Simulation summary

Crystal	Symmetry	System	Theory	Remark	net spin moment [μB per atom]
Ba₂ZnSi₃	Fmmm, no. 69	-	r²SCAN	-	0.00
PtZr₄GeTe₄	P2/m, no. 10	-	PBE	-	0.00
Li2ZrP2	P-3m1	-	r²SCAN	-	0.00
VCl₂	Pbcm, no. 57	-	r2SCAN+U+rVV10	-	0.00
AgVCl6	R-3	-	r2SCAN+rVV10	-	0.00
Ba₂PdHg	Amm2, no. 38	-	r²SCAN	-	0.00
SrNb2O6	P-3	-	r²SCAN	-	0.00
Bi₂FeAlO₆	C2/m, no. 12	at 8 GPa	PBEsol	doubtful	0.24
RbCdSb	P2₁3, no. 198	-	r²SCAN	-	0.00
CsBH₄	P4₂/nmc, no. 137	-	r2SCAN+rVV10	-	0.00
InNbCl6	P312	-	r2SCAN+rVV10	-	0.00
MgCO₃	R32, no. 155	-	r²SCAN	-	0.00
TiMnNiSb	P4/nmm, no. 129	-	r2SCAN+rVV10	the magnetic order is undecided	0.54
KLa(O2)2	I-42d	-	r²SCAN	-	0.00
SrMn₄O₈	I4/m, no. 87	-	PBE+U	-	1.08
Cs3LaI4Br2	P-4	-	r2SCAN+rVV10	-	0.00
ThCl₂F₂	Cmcm, no. 63	-	r2SCAN+rVV10	-	0.00
ScIr2	P63/mmc	-	r²SCAN	-	0.00
RhO2H	Pnnm	-	r2SCAN+D4	-	0.00
Hg₂NbMoSe₄	Pmm2, no. 25	-	optB88-vdW	-	0.00
HfNiBe	P4/nmm, no. 129	-	r²SCAN	-	0.00
scheelite-type YVO₄	-	-	r2SCAN+rVV10	-	0.00
Td-TaIrTe₄	-	-	r2SCAN+rVV10	-	0.00
NaCuZrTe₃	Cmcm, no. 63	-	r2SCAN+rVV10	-	0.00